[HSE06] MgSb2O6 (space group P42/mnm), (100) surface, ending in 3 O over MgSb2, from the bulk band edges: surface ionization potential (IP) = 9.52 eV